First-principles data

crystal  symmetry  theory  remark  result
calcium zinc germanide CaZnGe  P6$_{3}$/mmc  HSE06 with spin–orbit coupling  -  a-axis electrical conductivity per relaxation time σ/τ of the undoped material at 300 K 14 ×10¹⁸ per Ω m s; a-axis electrical conductivity per relaxation time σ/τ of the undoped material at 600 K 20 ×10¹⁸ per Ω m s; a-axis electrical conductivity per relaxation time σ/τ of the undoped material at 900 K 29 ×10¹⁸ per Ω m s; σ$_{c}$/τ (undoped, 300 K) 9.1 ×10¹⁸ per Ω m s; σ$_{c}$/τ (undoped, 600 K) 12 ×10¹⁸ per Ω m s; σ$_{c}$/τ (undoped, 900 K) 16 ×10¹⁸ per Ω m s
kesterite Cu$_{2}$BeSnSe$_{4}$  -  r2SCAN with spin–orbit coupling  The undoped crystal's own electrons and holes change the coefficient by 10 μV/K or more up to 10¹⁸ per cm³ at 600 K and up to 10¹⁹ at 900 K, and the second set's often at heavier doping and lower temperature too. Those values, of which some even have their sign reversed, hang on the gap, and on giving electrons and holes the same relaxation time. r2SCAN usually makes a gap too narrow. HSE06 gives these bands a gap of 1.12 eV  intrinsic σ/τ at 300 K 0.00027 ×10¹⁸ per Ω m s; intrinsic σ/τ at 600 K 0.064 ×10¹⁸ per Ω m s; intrinsic σ/τ at 900 K 0.55 ×10¹⁸ per Ω m s
GeRuSe  Pmn2$_{1}$  r2SCAN with spin–orbit coupling  The undoped crystal's own electrons and holes change the coefficient by 10 μV/K or more up to 10¹⁸ per cm³ at 600 K and up to 10²⁰ at 900 K, and the second set's often at heavier doping and lower temperature too. Those values, of which some even have their sign reversed, hang on the gap, and on giving electrons and holes the same relaxation time. r2SCAN usually makes a gap too narrow. HSE06 gives these bands a gap of 1.10 eV  a-axis electrical conductivity per relaxation time σ/τ of the undoped material at 600 K 0.020 ×10¹⁸ per Ω m s; a-axis electrical conductivity per relaxation time σ/τ of the undoped material at 900 K 0.34 ×10¹⁸ per Ω m s; intrinsic σ/τ along b at 600 K 0.025 ×10¹⁸ per Ω m s; intrinsic σ/τ along b at 900 K 0.40 ×10¹⁸ per Ω m s; σ$_{c}$/τ (undoped, 600 K) 0.012 ×10¹⁸ per Ω m s; σ$_{c}$/τ (undoped, 900 K) 0.22 ×10¹⁸ per Ω m s
ThTe$_{3}$ (thorium tritelluride)  P2$_{1}$/m  r2SCAN with spin–orbit coupling  The undoped crystal's own electrons and holes change the coefficient by 10 μV/K or more up to 10¹⁹ per cm³ at 600 K and up to 10²⁰ at 900 K, and the second set's often at heavier doping and lower temperature too. Those values, of which some even have their sign reversed, hang on the gap, and on giving electrons and holes the same relaxation time. r2SCAN usually makes a gap too narrow  electrical conductivity per relaxation time σ/τ of the undoped material in its most conductive direction at 300 K 0.00046 ×10¹⁸ per Ω m s; electrical conductivity per relaxation time σ/τ of the undoped material in its most conductive direction at 600 K 0.23 ×10¹⁸ per Ω m s; electrical conductivity per relaxation time σ/τ of the undoped material in its most conductive direction at 900 K 2.5 ×10¹⁸ per Ω m s; intrinsic conductivity per relaxation time σ/τ at 300 K along the second most conductive axis 9e-05 ×10¹⁸ per Ω m s; intrinsic conductivity per relaxation time σ/τ at 600 K along the second most conductive axis 0.033 ×10¹⁸ per Ω m s; intrinsic conductivity per relaxation time σ/τ at 900 K along the second most conductive axis 0.30 ×10¹⁸ per Ω m s
3R-calcium disilicide  -  r2SCAN with spin–orbit coupling  The undoped crystal's own electrons and holes change the coefficient by 10 μV/K or more up to 10²⁰ per cm³ at 300 K, up to 10²¹ at 600 K and up to 10²¹ at 900 K, and the second set's often at heavier doping and lower temperature too. Those values, of which some even have their sign reversed, hang on the overlap, and on giving electrons and holes the same relaxation time. r2SCAN can close a real gap  a-axis electrical conductivity per relaxation time σ/τ of the undoped material at 300 K 69 ×10¹⁸ per Ω m s; a-axis electrical conductivity per relaxation time σ/τ of the undoped material at 600 K 72 ×10¹⁸ per Ω m s; a-axis electrical conductivity per relaxation time σ/τ of the undoped material at 900 K 75 ×10¹⁸ per Ω m s; σ$_{c}$/τ (undoped, 300 K) 130 ×10¹⁸ per Ω m s; σ$_{c}$/τ (undoped, 600 K) 130 ×10¹⁸ per Ω m s; σ$_{c}$/τ (undoped, 900 K) 140 ×10¹⁸ per Ω m s
alpha-MoSi2  I4/mmm  r2SCAN with spin–orbit coupling  The undoped crystal's own electrons and holes change the coefficient by 10 μV/K or more up to 10²¹ per cm³ at 300 K, up to 10²¹ at 600 K and up to 10²¹ at 900 K, and the second set's often at heavier doping and lower temperature too. Those values hang on the overlap, and on giving electrons and holes the same relaxation time. HSE06 gives these bands no gap  a-axis electrical conductivity per relaxation time σ/τ of the undoped material at 300 K 93 ×10¹⁸ per Ω m s; a-axis electrical conductivity per relaxation time σ/τ of the undoped material at 600 K 93 ×10¹⁸ per Ω m s; a-axis electrical conductivity per relaxation time σ/τ of the undoped material at 900 K 94 ×10¹⁸ per Ω m s; σ$_{c}$/τ (undoped, 300 K) 140 ×10¹⁸ per Ω m s; σ$_{c}$/τ (undoped, 600 K) 140 ×10¹⁸ per Ω m s; σ$_{c}$/τ (undoped, 900 K) 140 ×10¹⁸ per Ω m s
Sr$_{3}$Ca$_{3}$As$_{4}$P$_{2}$  P-62m  HSE06 with spin–orbit coupling  -  a-axis electrical conductivity per relaxation time σ/τ of the undoped material at 300 K 2.2e-06 ×10¹⁸ per Ω m s; a-axis electrical conductivity per relaxation time σ/τ of the undoped material at 600 K 0.0033 ×10¹⁸ per Ω m s; a-axis electrical conductivity per relaxation time σ/τ of the undoped material at 900 K 0.049 ×10¹⁸ per Ω m s; σ$_{c}$/τ (undoped, 300 K) 1.4e-05 ×10¹⁸ per Ω m s; σ$_{c}$/τ (undoped, 600 K) 0.022 ×10¹⁸ per Ω m s; σ$_{c}$/τ (undoped, 900 K) 0.36 ×10¹⁸ per Ω m s
Ge3TeSe2  P21/m  HSE06 with spin–orbit coupling  -  intrinsic σ/τ at 300 K 0.00065 ×10¹⁸ per Ω m s; intrinsic σ/τ at 600 K 0.097 ×10¹⁸ per Ω m s; intrinsic σ/τ at 900 K 0.62 ×10¹⁸ per Ω m s
La$_{4}$N$_{2}$Te$_{2}$Se  C2/m  r2SCAN with spin–orbit coupling  The undoped crystal's own electrons and holes change the coefficient by 10 μV/K or more up to 10¹⁸ per cm³ at 900 K, and the second set's often at heavier doping and lower temperature too. Those values hang on the gap, and on giving electrons and holes the same relaxation time. r2SCAN usually makes a gap too narrow. HSE06 gives these bands a gap of 1.21 eV  electrical conductivity per relaxation time σ/τ of the undoped material in its most conductive direction at 600 K 0.0016 ×10¹⁸ per Ω m s; electrical conductivity per relaxation time σ/τ of the undoped material in its most conductive direction at 900 K 0.061 ×10¹⁸ per Ω m s; intrinsic conductivity per relaxation time σ/τ at 600 K along the second most conductive axis 0.0012 ×10¹⁸ per Ω m s; intrinsic conductivity per relaxation time σ/τ at 900 K along the second most conductive axis 0.033 ×10¹⁸ per Ω m s; undoped σ/τ along the least conducting axis at 600 K 0.00065 ×10¹⁸ per Ω m s; undoped σ/τ along the least conducting axis at 900 K 0.017 ×10¹⁸ per Ω m s
Cu2HgSnSeS3  Cm  HSE06 with spin–orbit coupling  -  intrinsic σ/τ at 600 K 0.011 ×10¹⁸ per Ω m s; intrinsic σ/τ at 900 K 0.15 ×10¹⁸ per Ω m s
marcasite-type ruthenium ditelluride  -  HSE06 with spin–orbit coupling  -  a-axis electrical conductivity per relaxation time σ/τ of the undoped material at 600 K 0.00056 ×10¹⁸ per Ω m s; a-axis electrical conductivity per relaxation time σ/τ of the undoped material at 900 K 0.027 ×10¹⁸ per Ω m s; intrinsic σ/τ along b at 600 K 0.00037 ×10¹⁸ per Ω m s; intrinsic σ/τ along b at 900 K 0.019 ×10¹⁸ per Ω m s; σ$_{c}$/τ (undoped, 600 K) 0.00049 ×10¹⁸ per Ω m s; σ$_{c}$/τ (undoped, 900 K) 0.024 ×10¹⁸ per Ω m s
Nb$_{2}$FePtSn$_{2}$ intermetallic  I-42d  r2SCAN with spin–orbit coupling  The undoped crystal's own electrons and holes change the coefficient by 10 μV/K or more up to 10¹⁸ per cm³ at 600 K and up to 10¹⁹ at 900 K, and the second set's often at heavier doping and lower temperature too. Those values, of which some even have their sign reversed, hang on the gap, and on giving electrons and holes the same relaxation time. HSE06 gives these bands a gap of 1.08 eV  intrinsic σ/τ at 600 K 0.021 ×10¹⁸ per Ω m s; intrinsic σ/τ at 900 K 0.31 ×10¹⁸ per Ω m s
lithium germanide LiGe  I4$_{1}$/a  r2SCAN with spin–orbit coupling  The undoped crystal's own electrons and holes change the coefficient by 10 μV/K or more up to 10²⁰ per cm³ at 300 K, up to 10²⁰ at 600 K and up to 10²⁰ at 900 K, and the second set's often at heavier doping and lower temperature too. Those values, of which some even have their sign reversed, hang on the overlap, and on giving electrons and holes the same relaxation time. r2SCAN can close a real gap. HSE06 gives these bands no gap  a-axis electrical conductivity per relaxation time σ/τ of the undoped material at 300 K 30 ×10¹⁸ per Ω m s; a-axis electrical conductivity per relaxation time σ/τ of the undoped material at 600 K 34 ×10¹⁸ per Ω m s; a-axis electrical conductivity per relaxation time σ/τ of the undoped material at 900 K 40 ×10¹⁸ per Ω m s; σ$_{c}$/τ (undoped, 300 K) 25 ×10¹⁸ per Ω m s; σ$_{c}$/τ (undoped, 600 K) 30 ×10¹⁸ per Ω m s; σ$_{c}$/τ (undoped, 900 K) 38 ×10¹⁸ per Ω m s
Sb$_{2}$OTe$_{2}$  C2/m  HSE06 with spin–orbit coupling  -  intrinsic σ/τ at 300 K 0.0070 ×10¹⁸ per Ω m s; intrinsic σ/τ at 600 K 0.56 ×10¹⁸ per Ω m s; intrinsic σ/τ at 900 K 2.8 ×10¹⁸ per Ω m s
Ru$_{2}$SbAs$_{3}$  Pm  HSE06 with spin–orbit coupling  -  electrical conductivity per relaxation time σ/τ of the undoped material in its most conductive direction at 300 K 1.1e-05 ×10¹⁸ per Ω m s; electrical conductivity per relaxation time σ/τ of the undoped material in its most conductive direction at 600 K 0.019 ×10¹⁸ per Ω m s; electrical conductivity per relaxation time σ/τ of the undoped material in its most conductive direction at 900 K 0.29 ×10¹⁸ per Ω m s; intrinsic conductivity per relaxation time σ/τ at 300 K along the second most conductive axis 7.3e-06 ×10¹⁸ per Ω m s; intrinsic conductivity per relaxation time σ/τ at 600 K along the second most conductive axis 0.013 ×10¹⁸ per Ω m s; intrinsic conductivity per relaxation time σ/τ at 900 K along the second most conductive axis 0.22 ×10¹⁸ per Ω m s
LaYCu$_{2}$O$_{2}$Te$_{2}$  P4mm  r2SCAN with spin–orbit coupling  -  a-axis electrical conductivity per relaxation time σ/τ of the undoped material at 900 K 0.0025 ×10¹⁸ per Ω m s; σ$_{c}$/τ (undoped, 900 K) 0.0018 ×10¹⁸ per Ω m s
Zn$_{2}$Sn$_{2}$Sb$_{3}$P  C2  r2SCAN with spin–orbit coupling  The undoped crystal's own electrons and holes change the coefficient by 10 μV/K or more up to 10¹⁹ per cm³ at 600 K and up to 10¹⁹ at 900 K, and the second set's often at heavier doping and lower temperature too. Those values, of which some even have their sign reversed, hang on the gap, and on giving electrons and holes the same relaxation time. r2SCAN usually makes a gap too narrow. HSE06 gives these bands a gap of 0.55 eV  undoped σ/τ along the least conducting axis at 300 K 0.0082 ×10¹⁸ per Ω m s; undoped σ/τ along the least conducting axis at 600 K 0.23 ×10¹⁸ per Ω m s; undoped σ/τ along the least conducting axis at 900 K 0.98 ×10¹⁸ per Ω m s
barium strontium telluride Ba$_{4}$SrTe$_{5}$  R-3m  HSE06 with spin–orbit coupling  -  intrinsic σ/τ at 900 K 2.8e-05 ×10¹⁸ per Ω m s
rubidium aluminum antimonide Rb$_{6}$AlSb$_{3}$  P2$_{1}$/m  HSE06 with spin–orbit coupling  -  intrinsic σ/τ at 600 K 0.00085 ×10¹⁸ per Ω m s; intrinsic σ/τ at 900 K 0.026 ×10¹⁸ per Ω m s
TmCuGe  P63/mmc  r2SCAN with spin–orbit coupling  The undoped crystal's own electrons and holes change the coefficient by 10 μV/K or more up to 10²¹ per cm³ at 300 K, up to 10²¹ at 600 K and up to 10²¹ at 900 K, and the second set's often at heavier doping and lower temperature too. Those values, of which some even have their sign reversed, hang on the overlap, and on giving electrons and holes the same relaxation time. r2SCAN can close a real gap. In the DFT code and without spin-orbit coupling, HSE06 gives these bands no gap  a-axis electrical conductivity per relaxation time σ/τ of the undoped material at 300 K 230 ×10¹⁸ per Ω m s; a-axis electrical conductivity per relaxation time σ/τ of the undoped material at 600 K 220 ×10¹⁸ per Ω m s; a-axis electrical conductivity per relaxation time σ/τ of the undoped material at 900 K 220 ×10¹⁸ per Ω m s; σ$_{c}$/τ (undoped, 300 K) 78 ×10¹⁸ per Ω m s; σ$_{c}$/τ (undoped, 600 K) 84 ×10¹⁸ per Ω m s; σ$_{c}$/τ (undoped, 900 K) 96 ×10¹⁸ per Ω m s
Y4Te3S4  C2/m  r2SCAN with spin–orbit coupling  -  intrinsic σ/τ at 900 K 0.0011 ×10¹⁸ per Ω m s
FeZrTe  F-43m  r2SCAN with spin–orbit coupling  The undoped crystal's own electrons and holes change the coefficient by 10 μV/K or more up to 10¹⁸ per cm³ at 900 K, and the second set's often at heavier doping and lower temperature too. Those values hang on the gap, and on giving electrons and holes the same relaxation time. r2SCAN usually makes a gap too narrow. HSE06 gives these bands a gap of 1.77 eV  intrinsic σ/τ at 900 K 0.011 ×10¹⁸ per Ω m s
barium gallium tin hydride BaGaSnH  P3m1  r2SCAN with spin–orbit coupling  The undoped crystal's own electrons and holes change the coefficient by 10 μV/K or more up to 10¹⁸ per cm³ at 600 K and up to 10¹⁹ at 900 K, and the second set's often at heavier doping and lower temperature too. Those values hang on the gap, and on giving electrons and holes the same relaxation time. r2SCAN usually makes a gap too narrow. HSE06 gives these bands a gap of 0.69 eV  intrinsic σ/τ at 300 K 0.00019 ×10¹⁸ per Ω m s; intrinsic σ/τ at 600 K 0.032 ×10¹⁸ per Ω m s; intrinsic σ/τ at 900 K 0.28 ×10¹⁸ per Ω m s
In3GaF6  Fmmm  r2SCAN with spin–orbit coupling  The undoped crystal's own electrons and holes change the coefficient by 10 μV/K or more up to 10¹⁸ per cm³ at 900 K, and the second set's often at heavier doping and lower temperature too. Those values hang on the gap, and on giving electrons and holes the same relaxation time. r2SCAN usually makes a gap too narrow. HSE06 gives these bands a gap of 1.83 eV  a-axis electrical conductivity per relaxation time σ/τ of the undoped material at 900 K 0.012 ×10¹⁸ per Ω m s; intrinsic σ/τ along b at 900 K 0.0019 ×10¹⁸ per Ω m s; σ$_{c}$/τ (undoped, 900 K) 0.0011 ×10¹⁸ per Ω m s
Hg4Se3S  Pmn21  r2SCAN with spin–orbit coupling  The undoped crystal's own electrons and holes change the coefficient by 10 μV/K or more up to 10¹⁹ per cm³ at 300 K, up to 10²⁰ at 600 K and up to 10²⁰ at 900 K, and the second set's often at heavier doping and lower temperature too. Those values, of which some even have their sign reversed, hang on the gap, and on giving electrons and holes the same relaxation time. r2SCAN usually makes a gap too narrow. HSE06 gives these bands a gap of 0.01 eV  intrinsic σ/τ at 300 K 0.77 ×10¹⁸ per Ω m s; intrinsic σ/τ at 600 K 2.1 ×10¹⁸ per Ω m s; intrinsic σ/τ at 900 K 3.7 ×10¹⁸ per Ω m s
mercury beryllium telluride Hg$_{2}$BeTe$_{3}$  Cmc2$_{1}$  HSE06 with spin–orbit coupling  -  a-axis electrical conductivity per relaxation time σ/τ of the undoped material at 600 K 0.00026 ×10¹⁸ per Ω m s; a-axis electrical conductivity per relaxation time σ/τ of the undoped material at 900 K 0.010 ×10¹⁸ per Ω m s; intrinsic σ/τ along b at 600 K 0.00025 ×10¹⁸ per Ω m s; intrinsic σ/τ along b at 900 K 0.0099 ×10¹⁸ per Ω m s; σ$_{c}$/τ (undoped, 600 K) 0.00022 ×10¹⁸ per Ω m s; σ$_{c}$/τ (undoped, 900 K) 0.0083 ×10¹⁸ per Ω m s
Sr3In4Pb  Cmcm  r2SCAN with spin–orbit coupling  The undoped crystal's own electrons and holes change the coefficient by 10 μV/K or more up to 10²⁰ per cm³ at 300 K, up to 10²¹ at 600 K and up to 10²¹ at 900 K, and the second set's often at heavier doping and lower temperature too. Those values hang on the overlap, and on giving electrons and holes the same relaxation time. r2SCAN can close a real gap. HSE06 gives these bands no gap  σ$_{c}$/τ (undoped, 300 K) 29 ×10¹⁸ per Ω m s; σ$_{c}$/τ (undoped, 600 K) 31 ×10¹⁸ per Ω m s; σ$_{c}$/τ (undoped, 900 K) 36 ×10¹⁸ per Ω m s
anti-Ruddlesden-Popper Ba$_{4}$Bi$_{2}$O  -  HSE06 with spin–orbit coupling  -  intrinsic σ/τ at 300 K 0.00011 ×10¹⁸ per Ω m s; intrinsic σ/τ at 600 K 0.030 ×10¹⁸ per Ω m s; intrinsic σ/τ at 900 K 0.24 ×10¹⁸ per Ω m s
Si$_{2}$BP  I-42d  r2SCAN with spin–orbit coupling  The undoped crystal's own electrons and holes change the coefficient by 10 μV/K or more up to 10¹⁸ per cm³ at 600 K and up to 10¹⁹ at 900 K, and the second set's often at heavier doping and lower temperature too. Those values hang on the gap, and on giving electrons and holes the same relaxation time. r2SCAN usually makes a gap too narrow. HSE06 gives these bands a gap of 0.93 eV  a-axis electrical conductivity per relaxation time σ/τ of the undoped material at 300 K 8.4e-05 ×10¹⁸ per Ω m s; a-axis electrical conductivity per relaxation time σ/τ of the undoped material at 600 K 0.052 ×10¹⁸ per Ω m s; a-axis electrical conductivity per relaxation time σ/τ of the undoped material at 900 K 0.58 ×10¹⁸ per Ω m s; σ$_{c}$/τ (undoped, 300 K) 3.6e-05 ×10¹⁸ per Ω m s; σ$_{c}$/τ (undoped, 600 K) 0.024 ×10¹⁸ per Ω m s; σ$_{c}$/τ (undoped, 900 K) 0.28 ×10¹⁸ per Ω m s
potassium copper vanadium sulfide K$_{2}$CuVS$_{4}$  Fddd  r2SCAN with spin–orbit coupling  The undoped crystal's own electrons and holes change the coefficient by 10 μV/K or more up to 10¹⁸ per cm³ at 900 K, and the second set's often at heavier doping and lower temperature too. Those values hang on the gap, and on giving electrons and holes the same relaxation time. r2SCAN usually makes a gap too narrow. HSE06 gives these bands a gap of 2.29 eV  intrinsic σ/τ at 900 K 0.0020 ×10¹⁸ per Ω m s
Ba$_{2}$Ca$_{2}$BiAsO  I4mm  r2SCAN with spin–orbit coupling  The undoped crystal's own electrons and holes change the coefficient by 10 μV/K or more up to 10¹⁹ per cm³ at 600 K and up to 10¹⁹ at 900 K, and the second set's often at heavier doping and lower temperature too. Those values hang on the gap, and on giving electrons and holes the same relaxation time. r2SCAN usually makes a gap too narrow. HSE06 gives these bands a gap of 0.39 eV  intrinsic σ/τ at 300 K 0.012 ×10¹⁸ per Ω m s; intrinsic σ/τ at 600 K 0.31 ×10¹⁸ per Ω m s; intrinsic σ/τ at 900 K 1.1 ×10¹⁸ per Ω m s
ZrCuSiAs-type LaZnAsO  P4/nmm  r2SCAN with spin–orbit coupling  The undoped crystal's own electrons and holes change the coefficient by 10 μV/K or more up to 10¹⁸ per cm³ at 900 K, and the second set's often at heavier doping and lower temperature too. Those values hang on the gap, and on giving electrons and holes the same relaxation time. r2SCAN usually makes a gap too narrow. HSE06 gives these bands a gap of 1.21 eV  intrinsic σ/τ at 600 K 0.0022 ×10¹⁸ per Ω m s; intrinsic σ/τ at 900 K 0.054 ×10¹⁸ per Ω m s